DFT results

According to r2SCAN+rVV10, ClOTb [R-3m] has a Λ at κ_cum/κ_L = 0.5 (r2SCAN phonon BTE, 300 K) of 48.6 nm, a Tr(κ_L)/3 of the isotopically pure material at 300 K (BTE, r2SCAN functional) of 13.85 W/m·K, a four-phonon scattering fraction for heat-carrying modes at 300 K from the Boltzmann transport equation with r2SCAN of 4 % and a κ_lat along the highest-conductivity axis (T = 300 K, r2SCAN+rVV10) of 19.7 W/m·K.